Al3BAs2P2 (Fmm2, No. 42); LDA; cell volume V 595.1 Å³; number of atoms in the cell 32
TaReS3Te (P3m1, No. 156); r2SCAN+D3(BJ)-ATM; conventional cell volume 119.0 Å³; number of atoms in the cell 6
ordered Mg0.5Zn0.5In2Se4 (R3m, No. 160); PBEsol; cell volume (hexagonal axes, 42 atoms) 1060 Å³
Na4Zn4AsP3 (P-43m, No. 215); r2SCAN; unit-cell volume 229.1 Å³; number of formula units Z 1
Hf(CO3)2 (P21/c); r2SCAN; unit cell volume (Z = 2) 230.2 Å³; volume per atom 12.79 Å³
HfNbO4 (I41md, No. 109); r2SCAN+rVV10; unit cell volume 293.5 Å³; number of atoms in the cell 24
MnCo2Sn (Fm-3m, No. 225); MACE-MPA-0 (machine-learned potential); unit cell volume (16 atoms) 215.0 Å³; volume per atom 13.44 Å³
ZrTi2RuN4 (R3m); PBEsol; unit cell volume (hexagonal axes) 240.1 Å³; number of formula units Z 3
WBe2C2 (P-3m1, No. 164); r2SCAN; volume of the unit cell (15 atoms) 121.6 Å³; volume per atom 8.110 Å³
Fe3Cu4 (R3, No. 146); EAM (force field); cell volume (hexagonal axes) 250.4 Å³; number of atoms in the cell 21
K2Si2O5 (Cc, No. 9); B3LYP (remark: it relaxed far from the starting structure); unit cell volume 1732 Å³; number of atoms in the cell 108
ScTiNbB6 (P-6m2, No. 187); r2SCAN; unit cell volume (Z = 1) 82.44 Å³